formula & symmetry & method & result \\
\hline
CsCuSe & R$\bar{3}$c, #167 & r2SCAN+rVV10 & cell volume (hexagonal axes, Z = 18) 1893 Å³ \\
HgBe$_3$S$_2$Te$_2$ & Cm, #8 & DFT-PBEsol & volume of the conventional unit cell (Z = 4) 661.1 Å³ \\
FeCo$_4$Ga & C2/m, #12 & DFT-r2SCAN & volume of the unit cell 137.8 Å³; number of atoms in the cell 12 \\
Mg$_4$Nb$_2$Pd$_3$Au$_3$ & I4/mmm, #139 & r2SCAN+D3(BJ)+SOC & volume of the conventional unit cell 386.8 Å³; number of formula units Z 2 \\